ordered Hg₀.₁₂₅Cd₀.₈₇₅Te in #216 by r²SCAN+rVV10 => specific heat capacity at room temperature 0.195 kJ/(kg K)
ordered ZnTe₀.₁₂₅Se₀.₈₇₅ in #216 by r2SCAN meta-GGA => specific heat capacity at room temperature 0.318 kJ/(kg K)
ordered MgTe₀.₅Se₀.₅ in #122 by r²SCAN+rVV10 => specific heat capacity at room temperature 0.365 kJ/(kg K)
Rb₃P₆N₁₁ in #213 by r2SCAN meta-GGA => specific heat capacity at room temperature 0.503 kJ/(kg K)
cubic dysprosia by r2SCAN meta-GGA => specific heat capacity at room temperature 0.276 kJ/(kg K)
LaAuSb in #194 by r²SCAN+rVV10 => specific heat capacity at room temperature 0.164 kJ/(kg K)